Computed values

| Compound | Symmetry | Case | Functional | Result |
|---|---|---|---|---|
| cesium nickel ferrocyanide (Cs$_2$NiFe(CN)$_6$) | Fm-3m | for T = 300 K | r2SCAN meta-GGA | 50% quantile of the κ$_L$-weighted phonon frequency distribution for a 100 nm grain size 100 cm-1 |
| half-Heusler yttrium platinum antimonide | - | for T = 300 K | r2SCAN meta-GGA | 50% quantile of the κ$_L$-weighted phonon frequency distribution for a 100 nm grain size 62 cm-1; 90% quantile of the κ$_L$-weighted phonon frequency distribution for a 100 nm grain size 173 cm-1 |
| HgBeSe2 | I-42d | at 300 K | r2SCAN meta-GGA | 50% quantile of the κ$_L$-weighted phonon frequency distribution for a 100 nm grain size 44 cm-1; 90% quantile of the κ$_L$-weighted phonon frequency distribution for a 100 nm grain size 156 cm-1 |
| Ba$_2$YFe$_3$O$_8$ | P4/mmm | for T = 600 K | r2SCAN+U | 50% quantile of the κ$_L$-weighted phonon frequency distribution for a 100 nm grain size 95 cm-1; 90% quantile of the κ$_L$-weighted phonon frequency distribution for a 100 nm grain size 372 cm-1 |
| K3Fe2O4 | Fdd2 | at 300 K | r2SCAN+U | 50% quantile of the κ$_L$-weighted phonon frequency distribution for a 100 nm grain size 65 cm-1; 90% quantile of the κ$_L$-weighted phonon frequency distribution for a 100 nm grain size 167 cm-1 |
| Mg$_2$RhIrO$_8$ | Cmmm | for T = 600 K | r2SCAN meta-GGA | 50% quantile of the κ$_L$-weighted phonon frequency distribution for a 100 nm grain size 115 cm-1; 90% quantile of the κ$_L$-weighted phonon frequency distribution for a 100 nm grain size 246 cm-1 |
| copper sulfate (CuSO$_4$) | Pnma | for T = 300 K | r2SCAN meta-GGA | 50% quantile of the κ$_L$-weighted phonon frequency distribution for a 100 nm grain size 71 cm-1; 90% quantile of the κ$_L$-weighted phonon frequency distribution for a 100 nm grain size 226 cm-1 |
| MnAlF$_5$ | C2/c | for T = 300 K | r2SCAN+U | 50% quantile of the κ$_L$-weighted phonon frequency distribution for a 100 nm grain size 125 cm-1; 90% quantile of the κ$_L$-weighted phonon frequency distribution for a 100 nm grain size 470 cm-1 |
| Al$_2$Se$_2$S | C2/m | for T = 300 K | r2SCAN+rVV10 | 50% quantile of the κ$_L$-weighted phonon frequency distribution for a 100 nm grain size 65 cm-1; 90% quantile of the κ$_L$-weighted phonon frequency distribution for a 100 nm grain size 135 cm-1 |
| orthorhombic samarium aluminate | - | for T = 300 K | r2SCAN meta-GGA | 50% quantile of the κ$_L$-weighted phonon frequency distribution for a 100 nm grain size 100 cm-1; 90% quantile of the κ$_L$-weighted phonon frequency distribution for a 100 nm grain size 498 cm-1 |
| Mg14CoVO16 | Pmmm | at 600 K | r2SCAN+U | 50% quantile of the κ$_L$-weighted phonon frequency distribution for a 100 nm grain size 158 cm-1; 90% quantile of the κ$_L$-weighted phonon frequency distribution for a 100 nm grain size 384 cm-1 |
| gold(I) sulfide (Au$_2$S) | Pn-3m | for T = 300 K | r2SCAN meta-GGA | 50% quantile of the κ$_L$-weighted phonon frequency distribution for a 100 nm grain size 61 cm-1; 90% quantile of the κ$_L$-weighted phonon frequency distribution for a 100 nm grain size 142 cm-1 |
| ZnIn$_2$Te$_2$Se$_2$ | P1 | for T = 600 K | r2SCAN+rVV10 | 50% quantile of the κ$_L$-weighted phonon frequency distribution for a 100 nm grain size 35 cm-1; 90% quantile of the κ$_L$-weighted phonon frequency distribution for a 100 nm grain size 63 cm-1 |
| langasite-type BNGS | - | for T = 300 K | r2SCAN meta-GGA | 50% quantile of the κ$_L$-weighted phonon frequency distribution for a 100 nm grain size 53 cm-1; 90% quantile of the κ$_L$-weighted phonon frequency distribution for a 100 nm grain size 212 cm-1 |
| Sm3GaO6 | Cmc21 | at 600 K | r2SCAN meta-GGA | 50% quantile of the κ$_L$-weighted phonon frequency distribution for a 100 nm grain size 58 cm-1; 90% quantile of the κ$_L$-weighted phonon frequency distribution for a 100 nm grain size 185 cm-1 |
| Cu$_2$SiS$_3$ | Fdd2 | for T = 300 K | r2SCAN meta-GGA | 50% quantile of the κ$_L$-weighted phonon frequency distribution for a 100 nm grain size 47 cm-1; 90% quantile of the κ$_L$-weighted phonon frequency distribution for a 100 nm grain size 67 cm-1 |